DFT results

[r2SCAN, harmonic] cubic Sc₃InO in Pm-3m, #221: ratio of the lowest phonon gap's upper edge to its lower (1 if there is no gap) by r2SCAN = 1.23, zero-point energy by r2SCAN = 41.7 meV per atom, vibrational entropy at 298 K by r2SCAN = 136.0 J/(mol K)